{"compound": "Sb in place of Si at the interface of Y3Si5(0001) on Si(111)", "system": "1.3×10¹⁴ per cm²", "method": "r²SCAN", "remark": "a lone dopant may differ; an idealized interface; this method failed its lab check", "energy difference ΔE (Si site in the 2nd Y3Si5 atomic plane minus main interfacial site) [eV]": 0.10, "E_rel (Si site, Y3Si5 interior, main interface site = 0) [eV]": -0.54}
{"compound": "Cs2V5O13", "space_group": "#107", "method": "HSE", "largest absolute integrated magnetization in any V atomic sphere [Bohr magnetons]": 0.64}